Computed values

Task: estimate the DFT-r2SCAN result for PtZnSn [F$\bar{4}$3m, No. 216].
Answer: median-to-maximum ratio of the plasma frequencies along the three principal axes 1, flat-surface absorptance averaged over the solar spectrum 23 %, luminous transmittance in daylight (10 nm film) 57 %, localised surface plasmon Q factor (−ε$_1$/ε$_2$) for 633 nm light 3.08, power reflection coefficient at 633 nm 85 % and reflectance contrast between polarisations at 633 nm 0 points

Task: estimate the DFT-r2SCAN result for BiScS$_2$ [C2/c, No. 15].
Answer: median-to-maximum ratio of the plasma frequencies along the three principal axes 0.90, flat-surface absorptance averaged over the solar spectrum 56 %, luminous transmittance in daylight (200 nm film) 0.00 %, localised surface plasmon Q factor (−ε$_1$/ε$_2$) for 555 nm light 0.00, power reflection coefficient at 555 nm 37 % and reflectance contrast between polarisations at 555 nm 19 points

Task: estimate the r²SCAN+rVV10 result for Bi$_7$Te [P$\bar{3}$m1, No. 164].
Answer: median-to-maximum ratio of the plasma frequencies along the three principal axes 1, flat-surface absorptance averaged over the solar spectrum 29 %, luminous transmittance in daylight (10 nm film) 9 %, localised surface plasmon Q factor (−ε$_1$/ε$_2$) for 633 nm light 0.25, power reflection coefficient at 633 nm 73 % and reflectance contrast between polarisations at 633 nm 4 points

Task: estimate the DFT-r2SCAN result for Ti$_3$Cu$_2$O [P4$_1$32, No. 213].
Answer: median-to-maximum ratio of the plasma frequencies along the three principal axes 0.99, flat-surface absorptance averaged over the solar spectrum 42 %, luminous transmittance in daylight (10 nm film) 25 %, localised surface plasmon Q factor (−ε$_1$/ε$_2$) for 633 nm light 0.01, power reflection coefficient at 633 nm 53 % and reflectance contrast between polarisations at 633 nm 2 points

Task: estimate the DFT-r2SCAN result for Ti4GaC3 [P63/mmc].
Answer: median-to-maximum ratio of the plasma frequencies along the three principal axes 1, flat-surface absorptance averaged over the solar spectrum 47 %, luminous transmittance in daylight (200 nm film) 0.00 %, localised surface plasmon Q factor (−ε$_1$/ε$_2$) for 555 nm light 0.00, power reflection coefficient at 555 nm 52 % and reflectance contrast between polarisations at 555 nm 5 points

Q: What does DFT-r2SCAN give for SrGa$_2$ [P6/mmm, No. 191]?
A: The median-to-maximum ratio of the plasma frequencies along the three principal axes is 1, the flat-surface absorptance averaged over the solar spectrum is 53 %, the luminous transmittance in daylight (10 nm film) is 44 %, the localised surface plasmon Q factor (−ε$_1$/ε$_2$) for 250 nm light is 0.31, the power reflection coefficient at 250 nm is 49 % and the reflectance contrast between polarisations at 250 nm is 11 points.

Q: What does r²SCAN+rVV10 give for Cu$_3$SbTe$_4$ [C2/m, No. 12]?
A: The median-to-maximum ratio of the plasma frequencies along the three principal axes is 0.80, the flat-surface absorptance averaged over the solar spectrum is 36 %, the luminous transmittance in daylight (10 nm film) is 20 %, the localised surface plasmon Q factor (−ε$_1$/ε$_2$) for 633 nm light is 0.38, the power reflection coefficient at 633 nm is 64 % and the reflectance contrast between polarisations at 633 nm is 13 points.